Calculated properties

We ran HSE06 on CaMo2O4 (I-4m2) and found that its unit cell volume is 337.1 Å³ and its number of atoms in the cell is 28. When Mg6PbO8 (Fm-3m) is calculated with LDA, the unit cell volume is 618.3 Å³, the number of atoms in the cell is 60 and the volume per atom is 10.30 Å³. We ran r²SCAN+D3(BJ) on POI3 (Pmn21) and found that its unit cell volume (10 atoms) is 376.3 Å³ and its volume per atom is 37.63 Å³. When Ta2Nb4C3 (P3m1) is calculated with r2SCAN, the unit cell volume is 126.2 Å³ and the number of atoms in the cell is 9. We ran MS2 on Sc2Zn3Ga3 (Pmmm) and found that its unit cell volume is 129.9 Å³ and its number of atoms in the cell is 8. When In2GaAlSbAs3 (Cm) is calculated with PET-OMat-S (machine-learned potential), the unit cell volume is 451.2 Å³, the number of atoms in the cell is 16 and the volume per atom is 28.20 Å³. We ran r²SCAN+U+rVV10 on PbMn3Br8 (R-3m) and found that its unit cell volume (hexagonal axes, 36 atoms) is 1051 Å³. We ran PET-OMat-S (machine-learned potential) on MnFeAuAl3 (I4/mmm) (remark: doubtful: it relaxed to a cell whose proportions differ from the given one's by over 8%) and found that its unit cell volume is 331.0 Å³ and its number of atoms in the cell is 24. We ran PBEsol on MoW2Pt12 (I4/m) and found that its unit cell volume is 449.4 Å³, its number of formula units Z is 2 and its volume per atom is 14.98 Å³. We ran r2SCAN on La3RhCd3Sn2 (P-62m) and found that its unit cell volume is 236.8 Å³ and its number of formula units Z is 1. When CaPbI4 (Pmma) is calculated with optB86b-vdW, the unit cell volume is 502.7 Å³, the number of formula units Z is 2 and the volume per atom is 41.89 Å³. We ran PBEsol on Cs2CeI6 (P-3m1) and found that its unit cell volume (9 atoms) is 400.7 Å³. When HfTa2C3 (Cmcm) is calculated with PBEsol, the unit cell volume (Z = 4) is 272.5 Å³. When VWN3 (Fddd) is calculated with r2SCAN, the unit cell volume is 823.2 Å³ and the number of formula units Z is 16. We ran r2SCAN on Pt6GaSi (I-42m) and found that its unit cell volume is 237.9 Å³, its number of atoms in the cell is 16 and its volume per atom is 14.87 Å³. We ran PET-OMAD-S+D3(BJ) (machine-learned potential) on Ag2CdSiS4 (Pmn21) and found that its unit cell volume (Z = 2) is 332.5 Å³. We ran r2SCAN on NbWMo2 (Fm-3m) and found that its unit cell volume (Z = 4) is 258.8 Å³ and its volume per atom is 16.17 Å³. We ran r2SCAN on Zn23In2O26 (Amm2) and found that its unit cell volume is 1194 Å³ and its number of formula units Z is 2. When SrFeF5 (P21/c) is calculated with r²SCAN+U, the unit cell volume is 749.8 Å³, the number of atoms in the cell is 56 and the volume per atom is 13.39 Å³. We ran HSE06 on Pb2ScOsO6 (R3) and found that its unit cell volume (hexagonal axes, 30 atoms) is 566.7 Å³ and its volume per atom is 18.89 Å³. We ran PET-OMAD-S (machine-learned potential) on Pb2STe (C2/m) and found that its unit cell volume is 707.9 Å³ and its number of formula units Z is 6. We ran rev-vdW-DF2 on Si4C3Ge (Amm2) and found that its unit cell volume is 205.3 Å³, its number of formula units Z is 2 and its volume per atom is 12.83 Å³. We ran PBE+U on K2CaNiF6 (P4/mmm) and found that its unit cell volume (Z = 1) is 157.0 Å³. We ran PBEsol on TiGe (P213) and found that its unit cell volume is 127.2 Å³ and its number of atoms in the cell is 8.